Calculated properties

Calculations on Cs2 Ra2 Sn1 Te1 (P21/m) (temperature: 600) with self-consistent phonons (a learned potential corrected by r2SCAN, on DFT's structure as the potential relaxed it when warm) yield a SCPH vibrational entropy S_vib at 600 K (r2SCAN-corrected potential) of 462.6 J/(mol K), a minimum T with no imaginary phonon modes (SCPH + r²SCAN-corrected MLIP) of 0.0 K and a lattice anharmonicity σ at 600 K (SCPH with an r²SCAN-corrected force field, zero-point effects omitted) of 0.42.